{"compound": "monoclinic C10H16O4", "space_group": "No. 4", "method": "r2SCAN+rVV10", "ΔE(VB1–VB2) [eV]": 0.00}
{"compound": "orthorhombic barium strontium oxide Ba2SrO3", "space_group": "No. 71", "method": "r²SCAN", "ΔE(VB1–VB2) [eV]": 0.16}
{"compound": "trigonal potassium lithium uranium oxide K2Li4UO6", "space_group": "No. 164", "method": "r²SCAN", "ΔE(VB1–VB2) [eV]": 0.00}
{"compound": "monoclinic C14H10Cl4", "space_group": "No. 4", "method": "r2SCAN+rVV10", "ΔE(VB1–VB2) [eV]": 0.00}
{"compound": "monoclinic potassium thorium rhenium nitride K2ThRe2N6", "space_group": "No. 12", "method": "r²SCAN", "ΔE(VB1–VB2) [eV]": 0.13}
{"compound": "monoclinic BeKSbSe3", "space_group": "No. 11", "method": "r2SCAN+rVV10", "ΔE(VB1–VB2) [eV]": 0.15}
{"compound": "orthorhombic neodymium molybdenum nitride Nd2MoN4", "space_group": "No. 70", "method": "r²SCAN", "ΔE(VB1–VB2) [eV]": 0.00}
{"compound": "monoclinic Al10Si2O19", "space_group": "No. 6", "method": "r²SCAN", "ΔE(VB1–VB2) [eV]": 0.17}
{"compound": "K5TlCl6", "space_group": "C2/m", "method": "r2SCAN+rVV10", "ΔE(VB1–VB2) [eV]": 0.95}
{"compound": "monoclinic C7H6N4", "space_group": "No. 14", "method": "r2SCAN+rVV10", "ΔE(VB1–VB2) [eV]": 0.00}
{"compound": "tetragonal thallium yttrium fluoride Tl5YF8", "space_group": "No. 82", "method": "r²SCAN", "ΔE(VB1–VB2) [eV]": 0.47}
{"compound": "orthorhombic sodium ruthenium hydride Na2RuH6", "space_group": "No. 63", "method": "r²SCAN", "ΔE(VB1–VB2) [eV]": 0.85}
{"compound": "monoclinic silver niobium oxide AgNb13O33", "space_group": "No. 5", "method": "r²SCAN", "ΔE(VB1–VB2) [eV]": 0.23}
{"compound": "orthorhombic cesium barium vanadium oxide CsBaVO4", "space_group": "No. 62", "method": "r²SCAN", "ΔE(VB1–VB2) [eV]": 0.00}
{"compound": "triclinic AlGaCdTeS3", "space_group": "No. 1", "method": "r2SCAN+rVV10", "ΔE(VB1–VB2) [eV]": 0.21}
{"compound": "rhombohedral InNa2SbCl6", "space_group": "No. 146", "method": "r2SCAN+rVV10", "ΔE(VB1–VB2) [eV]": 1.07}
{"compound": "Sb2Te2O7", "space_group": "C2/m", "method": "r2SCAN+rVV10", "ΔE(VB1–VB2) [eV]": 0.67}
{"compound": "Cs2SBr6", "space_group": "Fm-3m", "method": "r2SCAN+rVV10", "ΔE(VB1–VB2) [eV]": 0.00}
{"compound": "monoclinic calcium lead tin bromide CaPb2SnBr8", "space_group": "No. 10", "method": "r2SCAN+rVV10", "ΔE(VB1–VB2) [eV]": 0.82}
{"compound": "NaCd2Cl5", "space_group": "Cmcm", "method": "r2SCAN+rVV10", "ΔE(VB1–VB2) [eV]": 0.24}
{"compound": "triclinic C22H26Cd2N8O18", "space_group": "No. 2", "method": "r2SCAN+rVV10", "ΔE(VB1–VB2) [eV]": 0.03}
{"compound": "hexagonal lithium magnesium osmium hydride LiMg2OsH7", "space_group": "No. 194", "method": "r²SCAN", "ΔE(VB1–VB2) [eV]": 0.03}
{"compound": "KLiHfO3", "space_group": "Cmcm", "method": "r²SCAN", "ΔE(VB1–VB2) [eV]": 0.00}
{"compound": "monoclinic rubidium zinc oxide Rb2ZnO2", "space_group": "No. 14", "method": "r²SCAN", "ΔE(VB1–VB2) [eV]": 0.00}